DFT results

Formula & Symmetry & Functional & Conventional cell volume [Å³] & Number of atoms in the cell \\
\hline
ZrTiAs$_{2}$Te$_{2}$ & Imm2 & DFT-PBEsol & 249.6 & 12 \\